DFT results

CuZnCr$_4$S$_8$ [F$\bar{4}$3m, #216]
functional: DFT-r2SCAN
total magnetic moment: 11.00 μB per formula unit

Ba$_2$MgP$_2$ [Cmc2$_1$, #36]
functional: LAK
magnetic moment per formula unit: 0.00 μB

Ba$_3$SbBO$_3$ [P6$_3$/mmc, #194]
functional: HSEsol
magnetic moment per formula unit: 0.00 μB

TlMoBr$_4$ [P2$_1$/c, #14]
functional: DFT-r2SCAN
total magnetic moment per formula unit: 0.00 μB

CrB-type MnB
functional: SCAN+rVV10
total magnetic moment per formula unit: 2.04 μB

CdB2Te4 [I-4]
functional: HSEsol
net moment: 0.00 μB/formula unit

AgAlTe$_2$ [P4$_1$2$_1$2, #92]
functional: DFT-r2SCAN
net moment: 0.00 μB per formula unit

Sr$_2$PtTiO$_6$ [P2$_1$/c, #14]
functional: DFT-r2SCAN
total spin moment: 0.00 μB/formula unit

BaIrIn$_6$ [P4/mmm, #123]
functional: DFT-r2SCAN
magnetic moment per formula unit: 0.00 μB

TlSbSe$_2$ [R$\bar{3}$m, #166]
functional: r2SCAN+rVV10
total magnetic moment: 0.00 μB per formula unit

PuHBr$_4$ [P$\bar{1}$, #2]
functional: r2SCAN+rVV10
magnetic moment: 5.00 μB per formula unit

Ca$_4$CdSb$_4$ [Cmce, #64]
functional: r2SCAN+rVV10
net magnetic moment per formula unit: 0.00 μB

SrTl$_7$ [Fm$\bar{3}$m, #225]
functional: DFT-r2SCAN
net magnetic moment: 0.00 μB per formula unit

YbOsPtB2 [C2/c]
functional: DFT-r2SCAN
magnetic moment per formula unit: 0.00 μB

Cs2U2O7 [C2/m]
functional: r2SCAN+U
net magnetic moment: 0.00 μB per formula unit

Ba3TeO6 [R-3]
functional: r2SCANh
total magnetic moment: 0.00 μB per formula unit

Na$_2$NiTiO$_4$ [P2/m, #10]
functional: DFT-r2SCAN
remark: other calculations of this phase find no net moment
total magnetic moment: 2.0 μB/formula unit

FePd5Se [P4/mmm]
functional: DFT-r2SCAN
total magnetic moment: 0.00 μB per formula unit

NaLiAu$_2$S$_4$ [C2/m, #12]
functional: DFT-HSE06
magnetic moment: 0.00 μB/formula unit

InZrN [P4/nmm, #129]
functional: DFT-r2SCAN
magnetic moment per formula unit: 0.00 μB

Rb$_2$HgTe [Fm$\bar{3}$m, #225]
functional: r2SCAN+rVV10
magnetic moment per formula unit: 0.00 μB

Na$_4$TlCu$_3$F$_{12}$ [Im$\bar{3}$, #204]
functional: r2SCAN+U
net magnetic moment: 2.0 μB per formula unit

MnFePtCo [P4mm, #99]
functional: DFT-PBEsol
remark: another spin order may be lower
magnetic moment per formula unit: 8.48 μB

AgCu$_2$Sc$_3$Se$_6$ [C2/m, #12]
functional: DFT-r2SCAN
net moment: 0.00 μB per formula unit

Na5Hf2F13 [C2/m]
functional: DFT-r2SCAN
magnetic moment: 0.00 μB/formula unit

B2S3Cl2 [P21]
functional: r2SCAN+D4
magnetic moment per formula unit: 0.00 μB

SbP [R3m, #160]
functional: r2SCAN+D4
total magnetic moment: 0.00 μB per formula unit

MgTiF$_6$ [R$\bar{3}$, #148]
functional: DFT-r2SCAN
magnetic moment per formula unit: 0.00 μB

Ba$_3$CrNb$_2$O$_9$ [P$\bar{3}$m1, #164]
functional: r2SCAN+U
total magnetic moment: 2.00 μB/formula unit

MnRhF$_6$ [R$\bar{3}$, #148]
functional: BLYP
remark: not the ground state
magnetic moment per formula unit: 4.0 μB

NdGaO$_3$ [Pnma, #62]
functional: DFT-PBEsol
remark: other calculations of this phase find no net moment
net magnetic moment: 3.0 μB per formula unit

Pt$_3$Bi$_2$S$_2$ [I2$_1$3, #199]
functional: DFT-r2SCAN
total magnetic moment per formula unit: 0.00 μB